Computed values

When V2Se3 (P-1) is calculated with hybrid DFT (HSE06), the theoretical electronic band gap is 0.00 eV. When NiLa (C2/m) is calculated with PET-OMat-S (machine-learned potential), the max. Γ phonon freq. (computed cell) is 249.4 cm^-1. We ran DFT (r2SCAN) on Ti3AlMg2S8 (R-3m) and found that its magnetization is 0.13 T and its P(EF) is 100 %. We ran r2SCAN+rVV10 on a film of α-Ga(111) on phase III KNO3(11-20), fit 2 (remark: this method failed a lab check: work of separation) and found that its work of separation is 0.316 J/m2. We ran r2SCAN+rVV10 on non-crystalline 38.9Al2O3–31.9SiO2–29.2CaO (mol%) (remark: a learned potential made the glass) and found that its harmonic specific heat at 100 K is 0.263 J/(g K), its harmonic specific heat at 150 K is 0.425 J/(g K), its harmonic specific heat at 200 K is 0.560 J/(g K), its harmonic specific heat at 250 K is 0.670 J/(g K), its harmonic specific heat at 300 K is 0.758 J/(g K) and its harmonic specific heat at 400 K is 0.882 J/(g K). When SrCaAgSn (F-43m) is calculated with DFT (r2SCAN), the average interband ε₂ between 800 and 2500 nm is 17. When OsCoSr2O6 (P-1) is calculated with r2SCAN+U, the largest sphere-integrated spin magnetisation is 2.62 μB. When Ti4MgRb4Te9 (R3m) is calculated with DFT (r2SCAN), the net spin moment is 0.00 μ_B/atom. When TaLu3O7 (C222_1) is calculated with the study of doping limits (r2SCAN, against HSE06's band edges), the n-type Fermi-level pinning position below the conduction band edge is 1.17 eV. We ran r2SCAN+rVV10 on Al2Se2S (I4_1md) (evaluated at temperature T = 600 K) and found that its lattice contribution to the thermal conductivity parallel to a is 1.9 W/m-K, its b-axis lattice thermal conductivity is 1.9 W/m-K and its κ_lat (c axis) is 1.7 W/m-K. We ran r2SCAN with spin–orbit coupling on C2H8ClN5O (P-1) and found that its r²SCAN bandgap including SOC is 4.72 eV. When Al3Pt4Y (R-3m) is calculated with DFT (r2SCAN), the interband contribution to ε2 at 3 eV is 6.8 and the interband contribution to ε2 at 5 eV is 6.6. We ran r2SCAN+U+rVV10 shifted to the HSE06 gap on WBr2Cl2 (C2/m) and found that its refractive index n for 589 nm light polarised at 60° to the c axis is 2.22, its refractive index n at 22° from [100] (λ = 589 nm) is 2.63 and its RI (λ = 589 nm, close to the ac-plane normal) is 2.80. We ran r2SCAN+rVV10 on a film of bcc W(110) on CsCl-type YbIn(110) and found that its work of separation is 2.99 J/m2, its shortest distance across the interface is 2.84 Å and its work function difference (W minus YbIn) is 1.46 eV. We ran DFT (r2SCAN) on MgPdCuGa (F-43m) and found that its bare intraband plasma frequency ħω_p is 8.31 eV, its lowest bulk plasmon energy is 2.33 eV, its energy width of the transparent range above the plasmon is 0.00 eV, its negative of the ratio of the real to the imaginary part of the permittivity at 633 nm is 6.4, its solar absorptance αs (opaque) is 23 % and its T_lum (film thickness 10 nm) is 74 %. When ZrScN2 (P4/mmm) is calculated with DFT (r2SCAN), the area fraction of {001} facets in the Wulff shape is 32.5 %. We ran DFT (r2SCAN) on Y2ScIr2 (C2/m) and found that its 11 component of the elastic stiffness tensor in Voigt notation is 117 GPa, its 12 component of the elastic stiffness tensor in Voigt notation is 95.0 GPa, its 13 component of the elastic stiffness tensor in Voigt notation is 86.6 GPa, its 22 component of the elastic stiffness tensor in Voigt notation is 142 GPa, its 23 component of the elastic stiffness tensor in Voigt notation is 96.4 GPa and its 33 component of the elastic stiffness tensor in Voigt notation is 151 GPa. When RuMoV4 (P4/mmm) is calculated with DFT (r2SCAN), the L* value is 82, the color coordinate a* is 0.00, the CIE 1976 b* coordinate is 0.00 and the metric chroma C*ab is 0.00. When cubic perovskite MnKF3(110) surface (outermost layer half a layer of F, subsurface KMnF) is calculated with r2SCAN+U, the γ_surf is 0.58 J/m2. We ran DFT (r2SCAN) on InCaF5 (C2/c) and found that its abs(CQ) for In is 198 MHz and its highest In NQR frequency is 32.1 MHz. We ran r2SCAN+rVV10 with HSE06 band edges on Mo0.5W0.5S2 on MoTe2 (remark: this method failed a lab check: barrier for holes) and found that its hole barrier from MoTe2 into Mo0.5W0.5S2 is 0.924 eV. We ran DFT (r2SCAN) on Ir2Ti(310) surface (C2/m) and found that its γ_surf is 2.44 J/m2. When interstitial H in Mg2ZnTe3 (Cc) is calculated with r2SCAN+rVV10 with HSE06 band edges, the transition level (+1/-1) above Ev is 1.19 eV and the transition level (+1/-1) below Ec is 1.74 eV. We ran r2SCAN+rVV10 with HSE06 band edges on magnesium on the lanthanum site in Bi3LaTe6 (P2_1/m) and found that its transition level (+1/-1) above Ev is 0.18 eV and its transition level (+1/-1) below Ec is 0.95 eV. We ran DFT (r2SCAN) on a random alloy of V3Si0.5Ga0.5 (Pm-3n) and found that its mean magnitude of ms(V) inside atomic spheres is 0.54 μB. We ran r2SCAN+rVV10 on C11H13N2O2PS (P-1) and found that its C–H nearest-neighbor distance is 1.08 Å, its C–O nearest-neighbor distance is 1.23 Å, its C–C nearest-neighbor distance is 1.38 Å, its C–N nearest-neighbor distance is 1.38 Å, its P–O nearest-neighbor distance is 1.59 Å and its P–S nearest-neighbor distance is 1.92 Å. We ran DFT (r2SCAN) on Mg5Ba (F-43m) and found that its principal component of the electric field gradient at the barium site is 0.00 ×10²¹ V/m². We ran r2SCAN+rVV10 on a random alloy of ZnTe0.111S0.889 (F-43m) and found that its volume is 20.2 Å³/atom. When a largely disordered TcY gate on Al2O3 is calculated with r2SCAN with HSE06 band edges (remark: a learned potential made the glass; doubtful), the φBp is 4.686 eV. When Bi3AuBa3 (Imm2) is calculated with r2SCAN+rVV10, the volume-specific absorption cross-section σ_abs/V of a small sphere in H₂O (400–700 nm) is 15 μm²/μm³ and the volume-specific absorption cross-section σ_abs/V of a small sphere in H₂O (700–1350 nm) is 4.0 μm²/μm³. When nitrogen on the oxygen site in C12H10MgO5S (C2/c) (Wyckoff site 8f, x = 0.02, y = 0.24, z = 0.97) is calculated with r2SCAN+rVV10 with HSE06 band edges, the no-phonon line energy for electron trapping by the defect in charge state 0 is 2.56 eV, the Franck–Condon shift for electron capture at charge 0 is 0.77 eV, the ⟨ħω⟩ (e⁻ capture, initial q = 0) is 113 meV, the luminescence band maximum for radiative capture of an electron by the defect with charge 0 is 1.79 eV and the 300 K emission peak width (FWHM) for capture of a CBM electron by the 0 charge state is 0.70 eV. We ran DFT (r2SCAN) on In4Mg4Sr (P4_2/nmc) and found that its PDOS(EF) of strontium 4d orbitals per eV per atom of Sr is 0.33, its PDOS(EF) of indium 5s orbitals per eV per atom of In is 0.077 and its PDOS(EF) of indium 5p orbitals per eV per atom of In is 0.48.